Simulation summary

[r2SCAN+U] triclinic Mn3Cr2Sb(PO4)6 [P1]: average Bader volume per Mn atom = 9.1 Å3, average Bader volume per Cr atom = 8.9 Å3, average Bader volume per Sb atom = 8.9 Å3, average Bader volume per P atom = 2.9 Å3, average Bader volume per O atom = 15.0 Å3
[r2SCAN+U] monoclinic CuRhAsO6 [Cc]: average Bader volume per Cu atom = 9.3 Å3, average Bader volume per Rh atom = 10.3 Å3, average Bader volume per As atom = 5.9 Å3, average Bader volume per O atom = 11.2 Å3
[r2SCAN+rVV10] triclinic C14H15BrClN3O3 [P-1]: average Bader volume per C atom = 8.5 Å3, average Bader volume per H atom = 6.2 Å3, average Bader volume per O atom = 17.2 Å3, average Bader volume per N atom = 11.7 Å3, average Bader volume per Br atom = 33.7 Å3, average Bader volume per Cl atom = 28.5 Å3
[r2SCAN+U] rhombohedral Fe3Ti(PO4)6 [R3]: average Bader volume per Fe atom = 7.4 Å3, average Bader volume per Ti atom = 6.7 Å3, average Bader volume per P atom = 2.8 Å3, average Bader volume per O atom = 16.4 Å3
[r2SCAN+rVV10] PbGaCl3 [C2/m]: average Bader volume per Pb atom = 23.4 Å3, average Bader volume per Ga atom = 26.2 Å3, average Bader volume per Cl atom = 30.4 Å3
[r2SCAN+U] monoclinic CuMgMn3O8 [C2/m]: average Bader volume per Cu atom = 7.8 Å3, average Bader volume per Mg atom = 4.7 Å3, average Bader volume per Mn atom = 7.2 Å3, average Bader volume per O atom = 13.3 Å3
[DFT-r2SCAN] orthorhombic Ba8Au3In2 [Cmmm]: average Bader volume per Ba atom = 35.5 Å3, average Bader volume per Au atom = 46.1 Å3, average Bader volume per In atom = 65.3 Å3
[DFT-r2SCAN] rhombohedral Y8SiAs4S3 [R-3m]: average Bader volume per Y atom = 15.6 Å3, average Bader volume per Si atom = 33.5 Å3, average Bader volume per As atom = 32.7 Å3, average Bader volume per S atom = 29.0 Å3
[r2SCAN+rVV10] tetragonal RbAc5Te8 [I-4]: average Bader volume per Rb atom = 25.1 Å3, average Bader volume per Ac atom = 26.9 Å3, average Bader volume per Te atom = 43.2 Å3
[r2SCAN+rVV10] tetragonal K2InCl4F [P4/mmm]: average Bader volume per K atom = 21.4 Å3, average Bader volume per In atom = 12.4 Å3, average Bader volume per Cl atom = 32.8 Å3, average Bader volume per F atom = 15.4 Å3
[r2SCAN+rVV10] Cs3Ho3NpS8 [R-3m]: average Bader volume per Cs atom = 36.2 Å3, average Bader volume per Ho atom = 15.3 Å3, average Bader volume per Np atom = 19.0 Å3, average Bader volume per S atom = 32.4 Å3
[r2SCAN+rVV10] trigonal CsTlPaCl6 [P-31c]: average Bader volume per Cs atom = 40.6 Å3, average Bader volume per Tl atom = 33.8 Å3, average Bader volume per Pa atom = 19.6 Å3, average Bader volume per Cl atom = 34.2 Å3